Computed values

crystal	symmetry	theory	shortest center-to-vertex distance in the Sb coordination polyhedron [Å]	distance from antimony to the furthest atom in its first coordination sphere [Å]
In₅GaAsPSb₄	Cm, No. 8	r2SCAN meta-GGA	2.656	2.859